r2SCAN predicts that FO₂Sb in Cc has an energy above hull of 24 meV/atom, a cohesive energy of 3.98 eV/atom, a density of 5.72 g/cm³ and a formation energy with spin-orbit coupling of -1.694 eV/atom. r2SCAN gives LiBa2Cu3Sb4 in P-4m2 a nearest neighbours (Cu–Sb) of 2.65 Å, a nearest neighbours (Li–Sb) of 2.76 Å and a nearest neighbours (Li–Ba) of 3.52 Å. r2SCAN predicts that Ra2CeO4 in I4/mmm has a magnetic moment of 0.0 μB/atom. r2SCAN gives AgInPdZr in F-43m (remark: metallic, and in good metals electrons carry most of the heat) a bulk over shear modulus of 4.23, a longitudinal sound speed of 4.32 km/s, a transverse sound speed of 1.83 km/s, a mean sound speed of 2.07 km/s, a Debye temperature of 233 K and a minimum lattice thermal conductivity of 0.64 W/(m K). r²SCAN + SOC gives conduction-band electrons in In₂MoO₆ in P4₂/mnm a Seebeck coefficient at 300 K (doping 1e+18 per cm³) of -457 μV/K, a Seebeck coefficient at 300 K (doping 1e+19 per cm³) of -263 μV/K, a Seebeck coefficient at 300 K (doping 1e+20 per cm³) of -102 μV/K and a Seebeck coefficient at 300 K (doping 1e+21 per cm³) of -30 μV/K. Ziman's formula (on r²SCAN's electron-phonon coupling, with PBEsol's spin-orbit correction) predicts that C₂SiTa₄ in Cmcm has a rise of the phonon-limited resistivity with temperature at 300 K in r2SCAN, with any correction for spin-orbit coupling of 0.388 % per K. r2SCAN gives AgO₆RuSb in C2/c an elastic constant (C46) of 4.5 GPa. r²SCAN+rVV10 predicts that zinc orthostannate (001) [Imma] [spinel (100)] covered by Ga₄GeO₈(001) [C2/m] has a work of separation of 1.58 J/m² and a shortest distance across of 1.93 Å. r2SCAN gives Ag₃LiO₂ in Ibam (at 300 K) a lattice thermal conductivity of 2.5 W/(m K), an isotopically pure lattice thermal conductivity of 2.5 W/(m K), a lattice thermal conductivity in 100 nm grains of 2.2 W/(m K), a lattice thermal diffusivity of 0.98 mm²/s, an isochoric heat capacity of 2.56 MJ/(m³ K) and a heat capacity weighted anharmonic linewidth percent of frequency of 3.9. PBEsol+DMFT at 600 K with U = 5 eV and a fixed double counting, paramagnetic, with an assumed rate for phonons predicts that CoPt₃ in Cmmm (u: 5.0, double counting: fixed, bands: pbesol, kelvin: 600) has a paramagnet's resistivity at 600 K by DMFT of 29 μΩ cm and a paramagnet's Seebeck coefficient at 600 K by DMFT of -8 μV/K. r²SCAN + SOC gives K₂PdS₂ in Immm (remark: The undoped crystal's own electrons and holes change the coefficient by 10 μV/K or more up to 10¹⁸ per cm³ at 900 K, and the second set's often at heavier doping and lower temperature too. Those values hang on the gap, and on giving electrons and holes the same relaxation time. r2SCAN usually makes a gap too narrow. HSE06 gives these bands a gap of 2.24 eV) a undoped Seebeck coefficient (900 K) of -361 μV/K. r²SCAN+rVV10 gives Br₆CeY in C2/m a magnetisation of 0.042 T. r²SCAN + SOC predicts that conduction-band electrons in Au₂F₆Pt in P2₁/c (remark: The undoped crystal's own electrons and holes change the coefficient by 10 μV/K or more up to 10¹⁹ per cm³ at 600 K and up to 10²⁰ at 900 K, and the second set's often at heavier doping and lower temperature too. Those values, of which some even have their sign reversed, hang on the gap, and on giving electrons and holes the same relaxation time. r2SCAN usually makes a gap too narrow. HSE06 gives these bands a gap of 1.52 eV) has a highest power factor over relaxation time (300 K) of 13 ×10¹⁰ W/(m K² s), a highest power factor over relaxation time (600 K) of 27 ×10¹⁰ W/(m K² s) and a highest power factor over relaxation time (900 K) of 36 ×10¹⁰ W/(m K² s). HSE06 gives the Ag₂BGaS₄ (110) surface in I-4 (top layer S, then AgB, from the bulk band edges) a surface electron affinity of 3.6 eV. r2SCAN predicts that La2Pd4Zn3Ge in P-4m2 has a quadrupole coupling size (Ge) of 10.2 MHz and a highest NQR line (Ge) of 1.70 MHz. HSE06 predicts that Sr7Mn4O15 in P21/c has an electronic permittivity of 4.40, a refractive index of 2.10, a birefringence of 0.140, a reflectance below the gap of 0.126 and an electronic polarisability of 43.2 Å³ per formula unit. r2SCAN gives CuGa₃Y in I4mm an electrons per atom (filled shells, Y 4d) of 2.1, a band centre from the Fermi level (filled shells, Y 4d) of -2.52 eV, an electrons per atom (filled shells, Cu 3d) of 9.7, a band centre from the Fermi level (filled shells, Cu 3d) of -3.80 eV, an electrons per atom (filled shells, Ga 4s) of 1.1 and a band centre from the Fermi level (filled shells, Ga 4s) of -6.85 eV. PET-MAD-S 1.6 (machine-learned potential) predicts that Rh7Pt5 in C2/m has a formation energy of -0.1 eV/atom. r²SCAN+U predicts that CaMn₂O₁₄P₄ in P1 has a formation energy of -2.5 eV/atom. rVV10 predicts that Ge(Se) in 1T-Se₂V in P-3m1 (1 in 18) has a lattice constant a of 3.414 Å, a lattice constant c of 6.104 Å, a mean distance from the doped site to its 3 nearest neighbours of 2.812 Å and a change in volume per atom of -1.298 %. r²SCAN+rVV10 predicts that gadolinium titanate (110) [Fd-3m] covered by cadmium selenide (110) [F-43m] has a work of separation of 0.455 J/m², a shortest distance across of 2.25 Å and an interface dipole of 1.25 eV. r²SCAN+rVV10 with HSE06 band edges gives Pbca HfO2(010) on P-3m1 SrZn2As2(0001) a valence offset (film less substrate) of -3.85 eV and a conduction offset (film less substrate) of 1.08 eV. r²SCAN+rVV10 gives C₂H₆Te₂ in C2/c a nearest neighbours (C–H) of 1.09 Å and a nearest neighbours (C–Te) of 2.16 Å. HSE06 predicts that C₁₂H₁₀AgN₃O₅ in C2 has a theoretical least direct gap of 3.27 eV and a theoretical band gap with spin-orbit coupling of 3.24 eV. HSE06 predicts that C12H14N4O2 in P21/c has a theoretical least direct gap of 4.20 eV and a theoretical band gap with spin-orbit coupling of 4.13 eV. r2SCAN predicts that Ni₂Pd₂Zn₃ in R-3m has a lattice constant a of 4.141 Å, a lattice constant c of 18.12 Å, a density of 9.744 g/cm³, a mean distance to the nearest neighbour of 2.497 Å and a shortest distance between two atoms of 2.429 Å. r2SCAN gives luberoite (Pt₅Se₄) (at 600 K) a frequency below which heat is carried (50%) of 48 cm-1 and a frequency below which heat is carried (90%) of 99 cm-1. r2SCAN predicts that Bi₂BrLuO₄ in P4/mmm has an electron density of states mass of 0.28 m_e, an effective density of conduction states at 300 K of 3.6e+18 per cm³, a distance to the next conduction band of 2.05 eV, a hole mass of 1.0 m_e, a hole density of states mass of 2.2 m_e and an effective density of valence states at 300 K of 8.4e+19 per cm³. HSE06 predicts that Mnᵢ in wurtzite AlN has a zero phonon line (electron capture at charge +2) of 3.06 eV, a relaxation energy (electron capture at charge +2) of 0.66 eV, a mean phonon energy (electron capture at charge +2) of 90 meV, a lower bound on the Huang Rhys factor (electron capture at charge +2) of 7.4, a classical barrier to nonradiative capture (electron capture at charge +2) of 2.17 eV and an emission peak if radiative (electron capture at charge +2) of 2.40 eV. r2SCAN gives the eta2-AlCu (31-3) surface a work function of 4.7 eV. r2SCAN gives GaPt₄TiZn₂ in P4/mmm a states at the Fermi level of 0.32 per eV per atom. r2SCAN gives Hg₂O₅W in P1 a theoretical band gap of 2.4 eV.